First-principles data

Crystal  Method  Remark  Result
glassy Ti0.49Hf0.28Ta0.23O2.115  r²SCAN+rVV10  a learned potential made the glass  harmonic heat capacity (100 K) 0.150 J/(g K); harmonic heat capacity (150 K) 0.232 J/(g K); harmonic heat capacity (200 K) 0.298 J/(g K); harmonic heat capacity (250 K) 0.347 J/(g K); harmonic heat capacity (300 K) 0.384 J/(g K); harmonic heat capacity (400 K) 0.432 J/(g K)
glassy HfScOxNy (Hf:Sc = 82:18, O:N = 76:24)  r²SCAN+rVV10  a learned potential made the glass  harmonic heat capacity (100 K) 0.119 J/(g K); harmonic heat capacity (150 K) 0.177 J/(g K); harmonic heat capacity (200 K) 0.223 J/(g K); harmonic heat capacity (250 K) 0.257 J/(g K); harmonic heat capacity (300 K) 0.282 J/(g K); harmonic heat capacity (400 K) 0.315 J/(g K)
glassy Ge0.27Sb0.37Te0.36  r²SCAN+rVV10  a learned potential made the glass  harmonic heat capacity (500 K) 0.223 J/(g K); harmonic heat capacity (600 K) 0.224 J/(g K)